With EAM (force field), we obtain for Fe3Cu5 (P4mm, No. 99) a volume of the conventional unit cell of 95.18 Å³, a number of formula units Z of 1 and a volume per atom of 11.90 Å³.
Calculations on Zr2SiGeO8 (Pmma, No. 51) with PBEsol yield a unit cell volume of 256.9 Å³ and a number of formula units Z of 2.